DFT results

| Compound | Symmetry | Functional | Result |
|---|---|---|---|
| ZrHfCN | P3m1 | PET-OMat-S (machine-learned potential) | volume of the conventional unit cell (Z = 1) 49.54 Å³ |
| B1 AlN | - | DFT-PBEsol | unit cell volume (8 atoms) 66.11 Å³ |
| PdCa3Ba | Pm-3m | DFT (r2SCAN) | volume of the conventional unit cell 195.5 Å³; number of atoms in the cell 5 |
| Bi2Ba | Fd-3m | DFT (r2SCAN) | unit-cell volume (24 atoms) 879.1 Å³ |
| Cs3Au2Br | Immm | hybrid DFT (HSE06) | volume of the unit cell (12 atoms) 614.0 Å³ |
| BaF2 | P4/nmm | DFT (r2SCAN) | cell volume 108.5 Å³; number of formula units Z 2; volume per atom 18.09 Å³ |
| HgTl4SeS2 | Ibam | r2SCAN+rVV10 | unit cell volume (32 atoms) 876.5 Å³ |
| V2NbS3 | R32 | DFT (r2SCAN) | unit cell volume (hexagonal axes) 253.4 Å³; number of formula units Z 3 |
| Ga2AlInO6 | R3 | MACE-MPA-0 (machine-learned potential) | cell volume (hexagonal axes) 310.6 Å³; number of formula units Z 3 |
| MnTa2B2 | P4/mbm | DFT-PBE | volume of the conventional unit cell 112.7 Å³; number of atoms in the cell 10 |
| Sr4S3O | Pm-3m | DFT-PBEsol | conventional cell volume 196.5 Å³; number of formula units Z 1; volume per atom 24.56 Å³ |
| CuGaRbAs2 | P-4m2 | DFT (LDA) | volume of the conventional unit cell 124.8 Å³; number of formula units Z 1 |
| GeP2Br2 | P21 | r2SCAN+rVV10 | unit cell volume (Z = 4) 538.4 Å³; volume per atom 26.92 Å³ |
| AgPt7Y6 | R-3 | MS2 | cell volume V (hexagonal axes) 853.0 Å³; number of atoms in the cell 42; volume per atom 20.31 Å³ |
| Zn2IrLi | Fm-3m | DFT-PBEsol | volume of the conventional unit cell (16 atoms) 211.7 Å³; volume per atom 13.23 Å³ |
| AgSbBr4 | P2/c | r2SCAN+rVV10 | cell volume V (Z = 2) 368.8 Å³ |
| Zr3Ir2 | P-3m1 | DFT (r2SCAN) | cell volume (Z = 1) 102.4 Å³; volume per atom 20.49 Å³ |
| NaHF2 | R-3m | DFT-PBE | unit-cell volume (hexagonal axes) 151.0 Å³; number of formula units Z 3 |
| BN | P-6m2 | rVV10 | cell volume V (4 atoms) 36.27 Å³ |
| ZnSn2Pb3S6 | C2/m | DFT (r2SCAN) | unit cell volume (24 atoms) 593.6 Å³ |
| VOsO4 | I4_1md | DFT (r2SCAN) | unit-cell volume (24 atoms) 244.8 Å³; volume per atom 10.20 Å³ |
| half-Heusler BiPtLa | - | LAK | cell volume 353.0 Å³; number of atoms in the cell 12 |
| GaIn2YI6 | R3 | r2SCAN+rVV10 | volume of the conventional unit cell (hexagonal axes, 30 atoms) 1264 Å³; volume per atom 42.14 Å³ |
| FeCdMg6O8 | P4/mmm | PET-OMat-S (machine-learned potential) | cell volume V 167.5 Å³; number of atoms in the cell 16; volume per atom 10.47 Å³ |
| Mo2S3Se | Pm | rVV10 | volume of the conventional unit cell 115.0 Å³; number of atoms in the cell 6; volume per atom 19.16 Å³ |
| In4N2PAs | I-42m | DFT (r2SCAN) | conventional cell volume (16 atoms) 332.1 Å³ |
| Sn3InSb | R3m | r2SCAN+rVV10 | conventional cell volume (hexagonal axes) 1046 Å³; number of formula units Z 6 |
| Sc2AgKO4 | P-3m1 | r2SCAN+rVV10 | unit cell volume (Z = 1) 108.6 Å³ |
| Mg2PBr | R3m | DFT-PBE | unit cell volume (hexagonal axes, 12 atoms) 340.2 Å³ |
| CaCN2 | R-3m | PET-OMAD-S (machine-learned potential) | cell volume (hexagonal axes) 171.2 Å³; number of atoms in the cell 12 |
| Be4NaP3 | R-3m | DFT-PBEsol | cell volume (hexagonal axes) 339.6 Å³; number of atoms in the cell 24 |
| Ga3PdSr | I4mm | PET-OMat-S (machine-learned potential) | cell volume (Z = 2) 212.4 Å³ |